DFT results

tetragonal silver magnesium indium selenide AgMg2InSe4 [No. 121]; r2SCAN+rVV10; first-neighbor distance r(Mg–Se): 2.57 angstrom; first-neighbor distance r(In–Se): 2.59 angstrom; first-neighbor distance r(Ag–Se): 2.65 angstrom
tetragonal Au2InGeTe4 [No. 82]; r2SCAN+rVV10; worst-axis ρ_0λ: 84.9 ×10⁻¹⁶ Ω m²
orthorhombic La2Mg4PtAg intermetallic [No. 38], (100) slab, a half-occupied layer of Mg termination above Mg and LaPt and, on the other side, a half-occupied layer of Mg termination above LaAg; r²SCAN; avg. surface energy γ_s: 0.99 J/m2; average isotropic surface stress (positive = tensile): 0.6 N/m
monoclinic niobium gallium germanide Nb2Ga3Ge [No. 12]; r²SCAN; ħω_p (intraband, unscreened): 3.12 eV; smallest principal value of unscreened ħω_p: 2.12 eV; lowest plasmon excitation energy: 17.71 eV; fraction of incident sunlight absorbed by an opaque specimen: 43 %; visible transmittance T_vis at a film thickness of 10 nm: 18 %; bandwidth of hyperbolic dispersion: 0.00 eV
rhombohedral Ca7In10 intermetallic [No. 166]; r²SCAN; heat of formation: -0.46 eV per atom
(100) A-site-ordered perovskite YCu3Mn4O12 surface, YCu3O4 termination above 2 O and, on the other side, 2 O termination above 2 O and 4 Mn; r²SCAN; avg. surface energy γ_s: 1.54 J/m2; average isotropic surface stress (positive = tensile): 1.6 N/m
La2Au3Zn6 [P-62m]; r²SCAN; ratio of absorption cross-section to particle volume for a small sphere suspended in water at wavelengths of 400 to 700 nm: 17 μm²/μm³; ratio of absorption cross-section to particle volume for a small sphere suspended in water at wavelengths of 700 to 1350 nm: 3.8 μm²/μm³
monoclinic Tb2Cu(SO4)2(OH)4 [No. 14]; r²SCAN (remark: without LO-TO splitting); top zone-centre optical mode: 3761 cm-1
YAgTe2 [P-421m], electrons; r2SCAN + spin-orbit coupling (remark: The undoped crystal's own electrons and holes change the coefficient by 10 μV/K or more up to 10¹⁸ per cm³ at 900 K, and the second set's often at heavier doping and lower temperature too. Those values hang on the gap, and on giving electrons and holes the same relaxation time. r2SCAN usually makes a gap too narrow. HSE06 gives these bands a gap of 1.38 eV); thermoelectric power (TEP) at 600 K with doping of 1e+18 per cubic centimetre: -598 uV/K; thermoelectric power (TEP) at 600 K with doping of 1e+19 per cubic centimetre: -403 uV/K; thermoelectric power (TEP) at 600 K with doping of 1e+20 per cubic centimetre: -228 uV/K; thermoelectric power (TEP) at 600 K with doping of 1e+21 per cubic centimetre: -105 uV/K
K2Tl3AgBr6 [C2/m]; r2SCAN+rVV10; energy separation between the two highest valence bands: 0.11 eV
tetragonal La2MgRh3Sn4 intermetallic [No. 115]; r²SCAN; real permittivity ε′ at 633 nm: -0.86; imaginary permittivity ε″ at 633 nm: 12
tetragonal Mg2MoRu intermetallic [No. 99]; r²SCAN; average QTAIM charge of Mg: 1.41 e; average QTAIM charge of Mo: -0.98 e; average QTAIM charge of Ru: -1.85 e
monoclinic potassium copper fluoride KCuF6 [No. 12]; r²SCAN; mean atomic volume: 14.1 Å³/atom
orthorhombic Rb2CdPb intermetallic [No. 63], neutral native rubidium interstitial, 32-atom supercell, referenced to the pure elements; PET-OMat-S+D3(BJ) (machine-learned potential); defect formation enthalpy ΔH_f: 0.86 eV
rhombohedral SbInPAs [No. 160], pressurized to 1 GPa; r2SCAN+rVV10; theoretical band-gap energy: 0.00 eV
monoclinic selenium [No. 15]; r2SCAN+rVV10; electron effective mass at 12° from [101]: 0.17 m₀; electron effective mass perpendicular to that direction: 0.30 m₀